Compound & Symmetry & Method & Result \\
\hline
zinc blende CdS & F-43m, no. 216 & Stillinger-Weber (force field) & unit cell volume 198.7 Å³; number of atoms in the cell 8 \\
Sc4NS2 & Cmmm & r²SCAN & unit cell volume 249.1 Å³; number of atoms in the cell 14; volume per atom 17.79 Å³ \\
SnPb$_{3}$Se$_{3}$Te & Pm, no. 6 & LDA & unit cell volume (8 atoms) 225.7 Å³ \\
CaSrHf$_{2}$O$_{6}$ & P4/mmm, no. 123 & PBEsol & unit cell volume 135.7 Å³; number of formula units Z 1 \\
SrAu2Ga2 & P4/nmm & PBEsol & unit cell volume 208.9 Å³; number of atoms in the cell 10 \\
Ge$_{11}$Sn & Cm, no. 8 & r²SCAN & unit cell volume (24 atoms) 571.7 Å³; volume per atom 23.82 Å³ \\
La3Al2Si2O5 & Cmmm & PBE & unit cell volume (Z = 2) 343.2 Å³ \\
α-Sn & - & LAK & unit cell volume (8 atoms) 304.3 Å³ \\
ordered Mg$_{0.5}$Zn$_{0.5}$O & R-3m, no. 166 & LDA & unit cell volume (hexagonal axes, 12 atoms) 110.6 Å³ \\
Co4NiAl5 & P4/mmm & SevenNet-0 (machine-learned potential) & unit cell volume 117.2 Å³; number of formula units Z 1 \\
InGa$_{2}$P$_{2}$Sb & Imm2, no. 44 & r²SCAN & unit cell volume 294.4 Å³; number of atoms in the cell 12 \\
Zr$_{6}$TaIn$_{5}$ & Cmmm, no. 65 & r²SCAN & unit cell volume 521.8 Å³; number of formula units Z 2; volume per atom 21.74 Å³ \\
KCuHfF7 & Cmcm & r²SCAN & unit cell volume 1059 Å³; number of formula units Z 8 \\
Ag$_{2}$HgSiS$_{4}$ & I-42m, no. 121 & HSE06 & unit cell volume 361.6 Å³; number of atoms in the cell 16 \\
GaAl2B2P5 & R3m & PBEsol & unit cell volume (hexagonal axes) 500.5 Å³; number of atoms in the cell 30; volume per atom 16.68 Å³ \\
BeAg2GeSe4 & Ama2 & r²SCAN & unit cell volume (32 atoms) 750.9 Å³ \\
K2LiScBr6 & P4/mcc & LDA & unit cell volume 538.5 Å³; number of formula units Z 2 \\
PbBi$_{2}$SnO$_{6}$ & R3, no. 146 & r²SCAN & unit cell volume (hexagonal axes) 471.9 Å³; number of formula units Z 3 \\
ordered In$_{0.5}$Ga$_{0.5}$N & P3m1, no. 156 & GFN1-xTB (tight binding) & unit cell volume (4 atoms) 59.91 Å³; volume per atom 14.98 Å³ \\
Ba$_{2}$CuO$_{2}$F$_{2}$ & I4/mmm, no. 139 & r²SCAN & unit cell volume (Z = 2) 223.7 Å³ \\
Mg2BrCl3 & Cm & PBE+D3(BJ) & unit cell volume 279.0 Å³; number of formula units Z 2; volume per atom 23.25 Å³ \\
VNiSi & Pnma, no. 62 & HSE06 & unit cell volume 142.1 Å³; number of atoms in the cell 12 \\
LiGa$_{2}$ & P4/mmm, no. 123 & r²SCAN & unit cell volume 49.35 Å³; number of formula units Z 1 \\
AgCuAsS4 & I-4 & r²SCAN & unit cell volume (14 atoms) 316.0 Å³ \\